Cs2BaInBi2 in Pmc21 | r2SCAN+rVV10 | main component Vzz of the EFG tensor at Ba: 7.06 ×10²¹ V/m² | Ba-site field-gradient asymmetry parameter: 0.43 | magnitude of CQ(Ba): 40.3 MHz | highest Ba NQR frequency: 20.7 MHz | main component Vzz of the EFG tensor at In: 6.09 ×10²¹ V/m² | In-site field-gradient asymmetry parameter: 0.12
tetragonal AgAlSe2(103)/tetragonal AgAlS2(103) heterointerface | r2SCAN+rVV10 (remark: not checked against measurements) | valence-band edge of AgAlSe2 above that of AgAlS2: 0.48 eV | conduction-band edge of AgAlSe2 above that of AgAlS2: -0.27 eV
AgTlGeSe4 in I-4, on the lattice of AgInGeSe4 | r2SCAN | mean nearest-neighbor separation: 2.462 Å | average distance from the Tl site to its 4 nearest neighbors: 2.695 Å
Ba6Te5Se in C2/m, holes | r2SCAN + SOC | maximum PF/τ at 300 K: 6.9 ×10¹⁰ W/(m K² s) | maximum PF/τ at 600 K: 21 ×10¹⁰ W/(m K² s) | maximum PF/τ at 900 K: 33 ×10¹⁰ W/(m K² s)
Sc2Ti2CBi2, (001) slab, about 15 Å thick (on the ordered crystal's own axes) | PBEsol | a: 4.230 Å | mean nearest-neighbor separation: 2.396 Å | thickness d from the bottommost to the topmost atom: 11.95 Å
Li3PtSc3O8 in R-3m | r2SCAN shifted to the HSE06 gap | real part of the refractive index at 589 nm with the electric field perpendicular to c: 2.12 | n (E ∥ c, λ = 589 nm): 1.95
NaYAg2Cl6 in R3, at 6 GPa | PET-MAD-S 1.6 (machine-learned potential) | cell volume per atom: 22.2 Å3/atom
HPbOI in C2/m, sheet, 1 layer | r2SCAN+rVV10 | cleavage energy Ecl: 0.46 J/m^2
Sr3Cu2In3 in C2/m | r2SCAN | ε″ (interband, 3 eV): 5.4 | ε″ (interband, 5 eV): 4.0
PbZr3O4F6 in Fm-3m | r2SCAN shifted to the HSE06 gap + SOC | refractive index n (λ → ∞): 1.97 | clamped-ion dielectric permittivity ε(∞): 3.89 | real part of the complex refractive index at 589 nm: 2.01 | νd: 37 | direct-transition absorption onset at α = 1 × 10⁴ cm⁻¹: 4.78 eV | calculated excess of the optical onset over the energy gap: 0.91 eV
Rh5PdAl6 in Immm | r2SCAN | E_form: -1.09 eV atom⁻¹
cubic perovskite CsHgF3 in Pm-3m | r2SCAN | electron–LO-phonon coupling constant αe: 3.25 | polaron binding energy for electrons: 104 meV | electron polaron mass: 0.71 m_0 | average longitudinal optical (LO) phonon energy: 31 meV